First-principles data

## Pb2Sn3HgTe6 in Cm
r2SCAN results
mean bond length between the Te site and its 6 nearest neighbours: 3.191 Å